First-principles data

1. Y2Rh2In (Immm): DFT (r2SCAN) E_hull 9 meV atom⁻¹, cohesive energy (E_coh) 5.15 eV per atom, total DOS at the Fermi energy 0.56 per eV per atom, unrenormalised electronic heat capacity coefficient 6.65 mJ/(mol K²), density ρ 7.79 g/cc